At the r2SCAN level, KO₆TaW (space group Ima2, #46) shows a principal EFG component Vzz at the K site of 2.17 ×10²¹ V/m², a ηQ(K) of 0.16, a magnitude of the K quadrupole coupling constant of 3.16 MHz, a highest zero-field quadrupole resonance frequency of the K nuclei of 1.59 MHz, a principal EFG component Vzz at the Ta site of -9.84 ×10²¹ V/m² and a ηQ(Ta) of 0.53.

According to r2SCAN, GaPd₄Y₅ (space group P4/mmm, #123) has a principal EFG component Vzz at the Ga site of -3.95 ×10²¹ V/m², a ηQ(Ga) of 0.00, a magnitude of the Ga quadrupole coupling constant of 16.4 MHz and a highest zero-field quadrupole resonance frequency of the Ga nuclei of 8.18 MHz.

At the r2SCAN level, CuP₂Zr₆ (space group P6̄2m, #189) shows a principal EFG component Vzz at the Cu site of 1.75 ×10²¹ V/m², a ηQ(Cu) of 0.00, a magnitude of the Cu quadrupole coupling constant of 9.31 MHz, a highest zero-field quadrupole resonance frequency of the Cu nuclei of 4.66 MHz, a principal EFG component Vzz at the P site of 0.47 ×10²¹ V/m² and a ηQ(P) of 0.00.

At the r2SCAN level, ScMgHfAg (space group P4mm) shows a principal EFG component Vzz at the Sc site of -0.92 ×10²¹ V/m², a ηQ(Sc) of 0.00, a magnitude of the Sc quadrupole coupling constant of 4.90 MHz, a highest zero-field quadrupole resonance frequency of the Sc nuclei of 1.05 MHz, a principal EFG component Vzz at the Mg site of -0.41 ×10²¹ V/m² and a ηQ(Mg) of 0.00.

According to r2SCAN, NaMgH3 (space group Pnma) has a principal EFG component Vzz at the Na site of -0.45 ×10²¹ V/m², a ηQ(Na) of 0.69, a magnitude of the Na quadrupole coupling constant of 1.12 MHz, a highest zero-field quadrupole resonance frequency of the Na nuclei of 0.606 MHz, a principal EFG component Vzz at the Mg site of 0.107 ×10²¹ V/m² and a ηQ(Mg) of 0.49.

At the r2SCAN level, Ca2Zn6Sn (space group P-3m1) shows a principal EFG component Vzz at the Ca site of -0.20 ×10²¹ V/m², a ηQ(Ca) of 0.00, a magnitude of the Ca quadrupole coupling constant of 0.201 MHz, a highest zero-field quadrupole resonance frequency of the Ca nuclei of 0.043 MHz, a principal EFG component Vzz at the Zn site of -2.31 ×10²¹ V/m² and a ηQ(Zn) of 0.63.

At the r2SCAN+U level, B₆CrInO₁₈Sr₆ (space group R3̄, #148) shows a principal EFG component Vzz at the B site of 2.72 ×10²¹ V/m², a ηQ(B) of 0.19, a magnitude of the B quadrupole coupling constant of 2.67 MHz and a highest zero-field quadrupole resonance frequency of the B nuclei of 1.34 MHz.

According to r2SCAN+rVV10, CaYAgTe2Se (space group Cmcm) has a principal EFG component Vzz at the Ag site of 1.49 ×10²¹ V/m², a ηQ(Ag) of 0.37, a principal EFG component Vzz at the Ca site of -1.00 ×10²¹ V/m², a ηQ(Ca) of 0.35, a magnitude of the Ca quadrupole coupling constant of 0.984 MHz and a highest zero-field quadrupole resonance frequency of the Ca nuclei of 0.208 MHz.